DFT results

BaSr3Cu (Pm-3m) was studied in DFT-r2SCAN, where its λ at the reflectance dip equals 470 nm and its reflectivity at the dip equals 42 %. ordered RuTe₀.₅Se₁.₅ (#6) was studied in r2SCAN+rVV10, where its λ at the reflectance dip equals 530 nm and its reflectivity at the dip equals 44 %. Within DFT-r2SCAN, Sc₅MgNi₆ (#71) is found to have a λ at the reflectance dip of 490 nm and a reflectivity at the dip of 34 %. Within DFT-r2SCAN, ScZr₂Pd₃ (#123) is found to have a λ at the reflectance dip of 410 nm and a reflectivity at the dip of 25 %. Within DFT-r2SCAN, La2Pd2SbAs (P-6m2) is found to have a λ at the reflectance dip of 480 nm and a reflectivity at the dip of 39 %. YbPdGa₂ (#63) was studied in DFT-r2SCAN, where its λ at the reflectance dip equals 470 nm and its reflectivity at the dip equals 49 %. Within DFT-r2SCAN, BaAu₂Al (#194) is found to have a λ at the reflectance dip of 400 nm and a reflectivity at the dip of 24 %. Ca₄Ir₇As₆ (#229) was studied in DFT-r2SCAN, where its λ at the reflectance dip equals 500 nm and its reflectivity at the dip equals 41 %. IrAl3 (Cmcm) was studied in DFT-r2SCAN, where its λ at the reflectance dip equals 460 nm and its reflectivity at the dip equals 49 %. Within DFT-r2SCAN, V₆Mo (#148) is found to have a λ at the reflectance dip of 430 nm and a reflectivity at the dip of 51 %. Within DFT-r2SCAN, MgV₂Ru₃ (#123) is found to have a λ at the reflectance dip of 390 nm and a reflectivity at the dip of 62 %. Ta₂PdPt₆ (#12) was studied in DFT-r2SCAN, where its λ at the reflectance dip equals 480 nm and its reflectivity at the dip equals 54 %. Within DFT-r2SCAN, RhIr (#12) is found to have a λ at the reflectance dip of 420 nm and a reflectivity at the dip of 69 %. Sr₂ZnGa (#225) was studied in DFT-r2SCAN, where its λ at the reflectance dip equals 620 nm and its reflectivity at the dip equals 58 %. Ba₂HfAs₃ (#63) was studied in r2SCAN+rVV10, where its λ at the reflectance dip equals 510 nm and its reflectivity at the dip equals 30 %. Within DFT-r2SCAN, HfIr₃B₄ (#176) is found to have a λ at the reflectance dip of 440 nm and a reflectivity at the dip of 45 %. Within DFT-r2SCAN, ordered LiAgAuIn₀.₅Al₀.₅ (#115) is found to have a λ at the reflectance dip of 500 nm and a reflectivity at the dip of 49 %. YRhSn (Pnma) was studied in DFT-r2SCAN, where its λ at the reflectance dip equals 670 nm and its reflectivity at the dip equals 39 %. Within DFT-r2SCAN, Fe₂ZrAl (#225) is found to have a λ at the reflectance dip of 550 nm and a reflectivity at the dip of 42 %. CaYS2 (P63/mmc) was studied in DFT-r2SCAN, where its λ at the reflectance dip equals 480 nm and its reflectivity at the dip equals 6 %. Within DFT-r2SCAN, ScHfAl (#107) is found to have a λ at the reflectance dip of 430 nm and a reflectivity at the dip of 47 %. L21 Pd₂TiAl was studied in DFT-r2SCAN, where its λ at the reflectance dip equals 420 nm and its reflectivity at the dip equals 33 %. ordered FeCoNiGa₀.₅Al₀.₅ (#115) was studied in DFT-r2SCAN, where its λ at the reflectance dip equals 540 nm and its reflectivity at the dip equals 46 %. Within DFT-r2SCAN, Ca₃Zn₄In₂ (#12) is found to have a λ at the reflectance dip of 390 nm and a reflectivity at the dip of 40 %. Y₄Ga₂C (#139) was studied in DFT-r2SCAN, where its λ at the reflectance dip equals 440 nm and its reflectivity at the dip equals 47 %. Sr₃Au₂Sn (#123) was studied in DFT-r2SCAN, where its λ at the reflectance dip equals 440 nm and its reflectivity at the dip equals 33 %. Sc₃Au₂Al₄ (#12) was studied in DFT-r2SCAN, where its λ at the reflectance dip equals 440 nm and its reflectivity at the dip equals 41 %. Within r2SCAN+rVV10, In₁₅SnBi₄ (#123) is found to have a λ at the reflectance dip of 610 nm and a reflectivity at the dip of 79 %. Within DFT-r2SCAN, BaMg2CoH8 (P-3m1) is found to have a λ at the reflectance dip of 520 nm and a reflectivity at the dip of 4 %. Within DFT-r2SCAN, La2Pd3CuSb4 (P-4m2) is found to have a λ at the reflectance dip of 740 nm and a reflectivity at the dip of 46 %. Within DFT-r2SCAN, LaTiNbIr₂ (#119) is found to have a λ at the reflectance dip of 420 nm and a reflectivity at the dip of 41 %. Within DFT-r2SCAN, Zr3NiRh2Ga3 (P-62m) is found to have a λ at the reflectance dip of 690 nm and a reflectivity at the dip of 53 %.